formula & theory & remark & result \\
\hline
monolayer MoS2 on ZrC(100) & r²SCAN+rVV10 & - & unrelaxed work of adhesion 0.564 J/m^2; height of the monolayer above the substrate surface 3.02 angstrom; work function Φ of the contact 3.98 eV; VL shift on addition of the two-dimensional layer 0.433 eV \\
monolayer PdSe₂ in contact with ZrSiS & r²SCAN+rVV10 & - & unrelaxed work of adhesion 0.305 J/m^2; height of the monolayer above the substrate surface 3.00 angstrom; work function Φ of the contact 4.87 eV; VL shift on addition of the two-dimensional layer -0.0133 eV \\
monolayer phosphorene in contact with Ga(010) & r²SCAN+rVV10 & the sheet didn't stay whole & unrelaxed work of adhesion 1.21 J/m^2; height of the monolayer above the substrate surface 2.41 angstrom; work function Φ of the contact 4.88 eV; VL shift on addition of the two-dimensional layer -0.0391 eV \\
monolayer PtSe₂ in contact with TiTe₂ & r²SCAN+rVV10 & - & unrelaxed work of adhesion 0.292 J/m^2; height of the monolayer above the substrate surface 3.354 angstrom; work function Φ of the contact 5.025 eV; VL shift on addition of the two-dimensional layer 0.001 eV \\
monolayer MoSe2 on MoSi2(110) & r²SCAN+rVV10 & - & unrelaxed work of adhesion 0.754 J/m^2; height of the monolayer above the substrate surface 2.853 angstrom; work function Φ of the contact 4.144 eV; VL shift on addition of the two-dimensional layer 0.193 eV \\
monolayer GaTe in contact with CuZn(110) & r²SCAN+rVV10 & - & unrelaxed work of adhesion 0.415 J/m^2 \\
monolayer h-BN in contact with W(100) & r²SCAN+rVV10 & - & unrelaxed work of adhesion 1.667 J/m^2; height of the monolayer above the substrate surface 2.343 angstrom; work function Φ of the contact 4.212 eV; VL shift on addition of the two-dimensional layer -0.825 eV \\
monolayer GaS on Ta2Se & r²SCAN+rVV10 & - & unrelaxed work of adhesion 0.290 J/m^2; height of the monolayer above the substrate surface 3.32 angstrom; work function Φ of the contact 3.78 eV; VL shift on addition of the two-dimensional layer 0.140 eV \\
monolayer antimonene on NiAl(110) & r²SCAN+rVV10 & - & unrelaxed work of adhesion 1.14 J/m^2; height of the monolayer above the substrate surface 2.42 angstrom; work function Φ of the contact 4.89 eV; VL shift on addition of the two-dimensional layer -0.665 eV \\
monolayer Bi₂Se₃ in contact with W(111) & r²SCAN+rVV10 & the sheet didn't stay whole & unrelaxed work of adhesion 4.622 J/m^2; height of the monolayer above the substrate surface 1.688 angstrom; work function Φ of the contact 4.265 eV; VL shift on addition of the two-dimensional layer 0.767 eV \\
monolayer GaSe in contact with Ni(111) & r²SCAN+rVV10 & - & unrelaxed work of adhesion 0.932 J/m^2; height of the monolayer above the substrate surface 2.24 angstrom; work function Φ of the contact 4.97 eV; VL shift on addition of the two-dimensional layer -0.751 eV \\
monolayer ZrNCl in contact with NiSi₂(111) & r²SCAN+rVV10 & - & unrelaxed work of adhesion 0.264 J/m^2; height of the monolayer above the substrate surface 3.31 angstrom; work function Φ of the contact 4.566 eV; VL shift on addition of the two-dimensional layer 0.221 eV \\